{"formula": "Mg-Nb-Rh compound MgNb2Rh3", "sg": "P4/mmm, #123", "xc": "r2SCAN meta-GGA", "convex hull distance ΔE_hull [meV atom⁻¹]": 43, "E_coh per atom [eV atom⁻¹]": 5.63, "density of states at the Fermi level [per eV per atom]": 0.81, "bare electronic specific heat coefficient γ [mJ/(mol K²)]": 11.52, "density [g/cc]": 9.30}
{"formula": "SrPdAuSi2", "sg": "I-4m2", "xc": "r2SCAN meta-GGA", "convex hull distance ΔE_hull [meV atom⁻¹]": 19, "E_coh per atom [eV atom⁻¹]": 4.37, "density of states at the Fermi level [per eV per atom]": 0.41, "bare electronic specific heat coefficient γ [mJ/(mol K²)]": 4.85, "density [g/cc]": 7.77, "ΔHf (incl. SOC) [eV atom⁻¹]": -0.653}
{"formula": "Sr-Ti-Pt compound SrTi2Pt2", "sg": "I4/mmm, #139", "xc": "PBEsol+DMFT", "Sommerfeld coefficient [mJ/(mol K²)]": 8.645}
{"formula": "Zr8Cr", "sg": "I4/mmm", "xc": "PBEsol+DMFT", "Sommerfeld coefficient [mJ/(mol K²)]": 38.160}